Calculated properties

At the r²SCAN level, Ca3HfZr2N6 (C2/m) (at 300 K) shows an a-axis phonon thermal conductivity κph of 7.1 W m⁻¹ K⁻¹, a b-axis lattice thermal conductivity of 10 W m⁻¹ K⁻¹ and a lattice thermal conductivity along [001] of 6.8 W m⁻¹ K⁻¹.